Calculated properties

Q: What does MACE-MPA-0 (machine-learned potential) give for Mn6CN2 (space group P-31m)?
A: The cell volume V is 86.17 Å³ and the number of formula units Z is 1.